Calculations on Li4O (space group No. 164) with DFT-r2SCAN yield a volume of the unit cell of 1078 Å³, a number of formula units Z of 16 and a volume per atom of 13.48 Å³.
Calculations on Ir3RuNb2 (space group No. 10) with DFT-PBEsol (remark: doubtful: it relaxed to a cell whose proportions differ from the given one's by over 8%) yield a volume of the unit cell of 89.44 Å³ and a number of atoms in the cell of 6.
Calculations on Cu6As4S9 (space group P21) with r²SCAN+rVV10 yield a volume of the unit cell (Z = 2) of 710.2 Å³.
Calculations on LaNdAl2O6 (space group R32) with DFT-HSE06 yield a volume of the unit cell (hexagonal axes) of 321.0 Å³ and a number of atoms in the cell of 30.
Calculations on ThLa4 (space group No. 139) with r²SCAN+rVV10 yield a unit-cell volume (Z = 2) of 348.2 Å³.
With B3LYP, we obtain for antifluorite Mg2Ge a unit cell volume of 263.2 Å³, a number of atoms in the cell of 12 and a volume per atom of 21.93 Å³.
Calculations on NbHfP (space group No. 62) with DFT-r2SCAN yield a conventional cell volume of 200.9 Å³ and a number of formula units Z of 4.
With DFT-HSE06, we obtain for ilmenite-type TiZnO3 (space group No. 148) a volume of the unit cell (hexagonal axes, Z = 6) of 309.3 Å³.
Calculations on HfAuCsS3 (space group No. 63) with HSEsol yield a unit cell volume of 583.9 Å³ and a number of formula units Z of 4.
Calculations on MoHf2N3 (space group No. 164) with DFT-PBEsol yield a cell volume (6 atoms) of 65.05 Å³.
With DFT-r2SCAN, we obtain for Ba2Pt6ZnSn (space group C2/m) a cell volume of 458.6 Å³ and a number of atoms in the cell of 20.
With DFT-PBEsol, we obtain for PtGe4 (space group P4/nbm) a unit cell volume of 175.8 Å³ and a number of formula units Z of 2.